Computed values

- CaPdO3 in P6322: SevenNet-0 (machine-learned potential) unit cell volume (10 atoms) 139.1 Å³
- orthorhombic ordered K₀.₅Rb₀.₅AgO₂ in Amm2: DFT-PBEsol unit cell volume (16 atoms) 319.9 Å³, volume per atom 20.00 Å³